First-principles data

NaCl-type scandium monosulfide | PBEsol (remark: without LO-TO splitting) | top zone-centre optical mode: 326 cm⁻¹
zirconium ruthenium silicide (Zr2RuSi) (P63/mmc, no. 194) | PET-MAD-S 1.6 (machine-learned potential) (remark: without LO-TO splitting) | top zone-centre optical mode: 392 cm⁻¹
cubic antiperovskite Ca3NSb | PBEsol (remark: without LO-TO splitting) | top zone-centre optical mode: 320 cm⁻¹
TiWN (P3m1) | PET-MAD-S 1.6 (machine-learned potential) (remark: without LO-TO splitting) | top zone-centre optical mode: 565 cm⁻¹